Computed values

orthorhombic AgAlSeTe (space group #24); PBEsol; lowest q = 0 optical phonon frequency ν$_{opt}$ (minus sign if imaginary) 24.39 cm-1
tetragonal CaPtAl$_3$ (space group #107); PBEsol; elastic constant C$_{33}$ 139.1 GPa; elastic constant C$_{44}$ 37.75 GPa; free-carrier plasma energy averaged over all directions 5.752 eV; intraband plasma energy for polarisation parallel to the basal plane 5.763 eV; c-axis Drude plasma frequency 5.730 eV; direction-averaged ρλ 11.74 10⁻¹⁶ Ω m²
monoclinic Fe$_2$Ru$_2$Ir$_5$ (space group #12); r2SCAN; net magnetic moment μ 0.0 μB per atom
MoTe$_2$(001) [P2$_1$/m]/NbN(10$\bar{1}$0) [P$\bar{6}$m2]; r2SCAN+rVV10; work of separation W$_{sep}$ 0.46 J/m²; shortest nearest-neighbour distance across the interface 3.29 angstrom; work function of MoTe$_2$ minus that of NbN -0.95 eV
tetragonal Hf$_4$GaSi (space group #124); r2SCAN; product of resistivity and electron mean free path along the least favourable axis 23.9 ×10⁻¹⁶ Ω m²
rhombohedral Ca$_2$CuZn (space group #160); HSE06+D3(BJ); E$_{form}$ 0.0 eV per atom
tetragonal Pb$_3$Ge$_7$ (space group #119); OFR2 (remark: doubtful: it includes the strain energy of another functional's geometry); E$_{form}$ 0.2 eV per atom
TiSe$_2$(0001) [P$\bar{3}$m1]/CdS(110) [F$\bar{4}$3m]; r2SCAN+rVV10 (remark: this method failed a lab check: work of separation); work of separation W$_{sep}$ 0.244 J/m²
monoclinic TiO(SO$_4$) (titanyl sulfate) (space group #15); r2SCAN+rVV10; computed energy band gap 3.1 eV
α-quartz silica (space group #154), C on the Si site; r2SCAN (remark: some electrons of C_Si(-2) may be the host's own; the host may rearrange around C_Si(-2)); (0/2-) CTL above the VBM 6.61 eV
HfO2 (space group Pca21), Mg on Hf's site next to a vacancy of O; HSE06; net spin moment at charge 0 0 μB; net spin moment at charge -1 1 μB; net spin moment at charge -2 0 μB; net spin moment at charge -4 0 μB
trigonal Cr$_2$BiTe$_6$ (space group #162), AFM stacking of FM (0001) layers; PBEsol; net magnetic moment μ 0.0 μB per atom
KAlF4 (space group P21/m), at 300 K; r2SCAN; phonon frequency below which 50% of the heat is carried for a grain size of 100 nm 141 cm-1; phonon frequency below which 90% of the heat is carried for a grain size of 100 nm 495 cm-1
tetragonal Ta$_2$Rh (space group #140); PET-OMat-S (machine-learned potential); lowest q = 0 optical phonon frequency ν$_{opt}$ (minus sign if imaginary) 71.66 cm-1
rhombohedral Zr$_6$CN$_3$ (space group #146); r2SCAN; Bader volume averaged over Zr sites 15.7 Å^3; Bader volume averaged over C sites 14.9 Å^3; Bader volume averaged over N sites 12.6 Å^3
Al$_{0.75}$Mo$_{0.25}$P (space group #216), randomly mixed alloy; r2SCAN; average sphere-integrated spin moment magnitude per Mo atom 0.75 μB
orthorhombic Y$_2$Te$_3$ (yttrium(III) telluride) (space group #70); r2SCAN+rVV10; incompressibility 35 GPa
rhombohedral LiSr$_3$TcO$_6$ (space group #167); r2SCAN; E_above_hull 0.0 meV atom⁻¹; atomisation energy per atom 5.33 eV per atom; density ρ 5.14 g/cm³
monoclinic K$_2$GeBr$_4$ (space group #12), (001) in-plane biaxial strain of +0.5%; PBEsol; computed lowest direct bandgap 2.454 eV
trigonal Nb$_2$Ta$_2$S$_5$Se$_3$ (space group #156), pressure: 3 GPa; LDA; computed energy band gap 0.0 eV
orthorhombic TiAuGaAl (space group #47); r2SCAN; volume-specific absorption cross-section σ$_{abs}$/V of a small sphere in H₂O (400–700 nm) 14 μm²/μm³; volume-specific absorption cross-section σ$_{abs}$/V of a small sphere in H₂O (700–1350 nm) 6.0 μm²/μm³
La2RhCu (space group Amm2); r2SCAN; E$_{form}$ -0.5 eV per atom
cubic FePd$_7$ (space group #225); r2SCAN; E$_{form}$ -0.1 eV per atom
LaMgFe2Al7 (space group Pbam); r2SCAN; incompressibility 87 GPa
Rb2PdBr2Cl2 (space group Pmm2); r2SCAN+rVV10; Br-site V$_{zz}$ 39.1 ×10²¹ V/m²; asymmetry parameter η of the Br EFG tensor 0.13; modulus of the bromine nuclear quadrupole coupling e²Qq/h 292 MHz; highest NQR transition frequency for Br 146 MHz; Cl-site V$_{zz}$ 16.7 ×10²¹ V/m²; asymmetry parameter η of the Cl EFG tensor 0.17
NaCl-type lanthanum bismuthide, electrons as charge carriers; HSE06 with spin–orbit coupling; Seebeck coefficient S at T = 600 K and doping concentration 1e+18 cm⁻³ -18 uV/K; Seebeck coefficient S at T = 600 K and doping concentration 1e+19 cm⁻³ -18 uV/K; Seebeck coefficient S at T = 600 K and doping concentration 1e+20 cm⁻³ -20 uV/K; Seebeck coefficient S at T = 600 K and doping concentration 1e+21 cm⁻³ -23 uV/K
orthorhombic calcium titanate; Meep, on r2SCAN with the gap of HSE06; metalens zone efficiency at 532 nm 47.1 %
orthorhombic K$_2$ZnPb (space group #63); r2SCAN; nearest-neighbour bond length d(Zn–Pb) 2.66 angstrom; nearest-neighbour bond length d(K–Pb) 3.72 angstrom
half-Heusler yttrium platinum antimonide, absolute temperature 600 K; r2SCAN; 50% thermal conductivity accumulation frequency 43 cm-1; 90% thermal conductivity accumulation frequency 126 cm-1
MgPd2Ga (space group P4/mmm); SevenNet-l3i5 (machine-learned potential) (remark: without LO-TO splitting); highest optical phonon frequency at Γ 257 cm-1
monoclinic RhCu$_2$Zn$_6$ (space group #12); r2SCAN; E$_{form}$ -0.2 eV per atom
VGaF3 (space group Pm-3m); PBEsol+SOC; largest atomic spin magnetic moment 2.564 μB; maximum on-site orbital magnetic moment (absolute value) 0.045 μB